DFT (r2SCAN) run on VTa2NbC4 (Cmmm) finished: cell volume = 170.6 Å³, number of formula units Z = 2
SevenNet-0 (machine-learned potential) run on Ca₂Mg₃Au₂Ga (Cm, #8) finished: cell volume = 370.5 Å³, number of formula units Z = 2, volume per atom = 23.16 Å³
MS2 run on PtCu (P3m1, #156) finished: cell volume = 80.12 Å³, number of formula units Z = 3, volume per atom = 13.35 Å³
DFT (PBEsol) run on LaMn₂Li₃ (P6/mmm, #191) finished: cell volume = 112.7 Å³, number of atoms in the cell = 6
hybrid DFT (HSE06) run on CaAuMnSi₂ (I4̄m2, #119) finished: cell volume (10 atoms) = 186.8 Å³
DFT (r2SCAN) run on NbNi₁₄Si (P4/mmm, #123) finished: cell volume = 174.6 Å³, number of formula units Z = 1
vdW-DF-cx run on BaCdAu₂Zn (F222, #22) finished: cell volume (20 atoms) = 474.7 Å³, volume per atom = 23.74 Å³
DFT (r2SCAN) run on LaFeNiAs2 (I-4m2) finished: cell volume = 182.0 Å³, number of atoms in the cell = 10
DFT (PBEsol) run on Ga5Al2P3Sb4 (R3m) finished: cell volume (hexagonal axes) = 1047 Å³, number of formula units Z = 3
DFT (PBEsol) run on TiRh₂Al (P4/mmm, #123) finished: cell volume = 56.02 Å³, number of formula units Z = 1, volume per atom = 14.00 Å³
r2SCAN+D3(BJ) run on BiSbAlS₄I (Cm, #8) finished: cell volume = 402.2 Å³, number of formula units Z = 2
DFT (r2SCAN) run on SrCuSi (P63/mmc) finished: cell volume = 135.7 Å³, number of formula units Z = 2